Simulation summary

With r2SCAN, we obtain for Ca2Ru3RhSi4 (P-4m2, tetragonal) a colour parameter L* of 74, a CIE a* of -2, a CIELAB b* of 4 and a metric chroma C*ab of 5.
Calculations on Sr2IrZn3 (Fmmm, orthorhombic) with r2SCAN yield a colour parameter L* of 75, a CIE a* of -2, a CIELAB b* of -4 and a metric chroma C*ab of 5.
Calculations on Hf3Ir2Zn (Cmmm, orthorhombic) with r2SCAN yield a colour parameter L* of 78, a CIE a* of -2, a CIELAB b* of 12 and a metric chroma C*ab of 12.
Calculations on Nb2S (P4/nmm, tetragonal) with r2SCAN+rVV10 yield a colour parameter L* of 78, a CIE a* of 2, a CIELAB b* of 3 and a metric chroma C*ab of 4.
Calculations on Ba2ZnGe2 (C2/m, monoclinic) with r2SCAN yield a colour parameter L* of 71, a CIE a* of 1, a CIELAB b* of -3 and a metric chroma C*ab of 3.
With r2SCAN, we obtain for Mg2Pd3Ga2 (C2/m) a colour parameter L* of 79, a CIE a* of 5, a CIELAB b* of 5 and a metric chroma C*ab of 7.
Calculations on Pt5AuSi (P4/mmm, tetragonal) with r2SCAN yield a colour parameter L* of 84, a CIE a* of -3, a CIELAB b* of 8 and a metric chroma C*ab of 8.
With r2SCAN, we obtain for MoCr2Rh5 (I4/mmm, tetragonal) a colour parameter L* of 87, a CIE a* of -1, a CIELAB b* of 3 and a metric chroma C*ab of 3.
With r2SCAN, we obtain for LaNiRhP2 (P4/nmm, tetragonal) a colour parameter L* of 76, a CIE a* of -2, a CIELAB b* of 6 and a metric chroma C*ab of 6.
Calculations on YHf2Rh2 (I4/mmm, tetragonal) with r2SCAN yield a colour parameter L* of 76, a CIE a* of 0.00, a CIELAB b* of 6 and a metric chroma C*ab of 6.
With r2SCAN, we obtain for Y4Ni3Al (Pmm2, orthorhombic) a colour parameter L* of 80, a CIE a* of 1, a CIELAB b* of 2 and a metric chroma C*ab of 3.
With r2SCAN, we obtain for SrHf2S4 (Cmcm, orthorhombic) a colour parameter L* of 57, a CIE a* of -6, a CIELAB b* of 4 and a metric chroma C*ab of 7.
Calculations on CaYMg2 (Fm-3m, cubic) with r2SCAN yield a colour parameter L* of 76, a CIE a* of 0.00, a CIELAB b* of -1 and a metric chroma C*ab of 1.
With r2SCAN, we obtain for Sc6Zn5Ga (Cmmm, orthorhombic) a colour parameter L* of 76, a CIE a* of 2, a CIELAB b* of 3 and a metric chroma C*ab of 4.
Calculations on La3Ni2Ga3 (P-62m, hexagonal) with r2SCAN yield a colour parameter L* of 80, a CIE a* of 7, a CIELAB b* of 1 and a metric chroma C*ab of 7.
With r2SCAN, we obtain for HfMn2 (P6_3/mmc, hexagonal) a colour parameter L* of 80, a CIE a* of 0.00, a CIELAB b* of 3 and a metric chroma C*ab of 3.